Calculated properties

## monoclinic Pb2As2S5 (P2_1)
DFT-r2SCAN results
unit cell volume (72 atoms): 1790 Å³

## GaAlN2 (Pna21)
DFT-HSE06 results
conventional cell volume: 173.9 Å³
number of formula units Z: 4

## Ca4Ru2P (C2)
DFT-r2SCAN results
volume of the conventional unit cell (Z = 4): 725.8 Å³

## orthorhombic AgCuAs2Se2 (Pmn2_1)
PBE+D3(BJ) results
cell volume V (12 atoms): 280.4 Å³
volume per atom: 23.37 Å³